Computed values

PBE+D3(BJ) gives the (010) surface of SnGeO4 [P2_1/c] (9.4 Å thick layer) a surface EA of 6.47 eV.
DFT-PBEsol gives CaAs2O6 [P-31m] a ΔHf of -1.90 eV/atom.
r2SCAN+rVV10 gives ScI3 [P63/mcm] a density of 4.51 g/cm³, a decomposition energy ΔEd (compound minus competing phases) of 39 meV/atom and a cohesive energy (E_coh) of 3.54 eV/atom. In experiments on ScI3 (R-3), the density is 4.7 g/cm³ and the cohesive energy is 3.23 eV per atom (heats of formation).
DFT-PBE predicts that ScSi2TaO8 [I-4m2] ([001] axis strained by +2%, remaining dimensions unchanged) has a directional harmonic mean hole mass ⟨1/mh*⟩⁻¹ of 2.459 m₀, a strain energy per atom of 6.055 meV/atom and an axial stress under uniaxial loading (tensile positive) of 8.863 GPa.
r2SCAN+D4, at 0 K, by one route predicts that WOCl4 [I4] has a spontaneous polarization of 27.1 μC cm⁻².
DFT-r2SCAN predicts that intermetallic Ti2Tc [I4/mmm] has an average volume per atom of 15.9 Å3/atom.
r2SCAN+rVV10 gives Na4O3H2 [I4/mmm] a density of 2.09 g/cm³, a decomposition energy ΔEd (compound minus competing phases) of 54 meV/atom and a cohesive energy (E_coh) of 3.36 eV/atom.
DFT-r2SCAN gives the cesium bismuth fluoride Cs2BiF5 [I4mm] a density of 4.87 g/cm³ and a cohesive energy (E_coh) of 3.75 eV/atom.